Simulation summary

- cassiterite (SnO$_2$), Fe interstitial ($\mathrm{Fe_{i}}$): the study of a defect in DD-RSH-CAM (with r2SCAN's lattice and size correction) DD-RSH-CAM depth of the defect's deepest level from the nearer band edge 1.37 eV